Computed values

crystal	space group	functional	result
GaB5N4P2	Amm2, orthorhombic	PBE+D3(BJ)	conventional cell volume (Z = 2) 288.1 Å³
Ca2Ni3As	R-3m, rhombohedral	PBEsol	conventional cell volume (hexagonal axes) 278.5 Å³; number of formula units Z 3
Bi2AsS2	C2/m, monoclinic	PBEsol0	conventional cell volume (20 atoms) 497.8 Å³
Zr3Ga4	Immm, orthorhombic	PBEsol	conventional cell volume (Z = 2) 255.2 Å³; volume per atom 18.23 Å³
Na2Sr3LaCuZn4Si5	R3m	r2SCAN+rVV10	conventional cell volume (hexagonal axes, 48 atoms) 1076 Å³
cesium hexaiodostannate(IV)	Fm-3m, cubic	PBE	conventional cell volume 1612 Å³; number of atoms in the cell 36; volume per atom 44.77 Å³
half-Heusler LaPtBi	F-43m	PBE	conventional cell volume 338.8 Å³; number of formula units Z 4
Sc3In2N5	Immm	r2SCAN	conventional cell volume 237.7 Å³; number of formula units Z 2
SiSSe	P3m1	PBE+D3(BJ)	conventional cell volume 57.96 Å³; number of formula units Z 1
BaMgAgGe2	I-4m2, tetragonal	r2SCAN	conventional cell volume 236.3 Å³; number of formula units Z 2
NaBi	I41/amd	r2SCAN	conventional cell volume (Z = 4) 232.5 Å³
palladium(II) diphosphate	C2/c, monoclinic	r2SCAN	conventional cell volume 557.5 Å³; number of formula units Z 4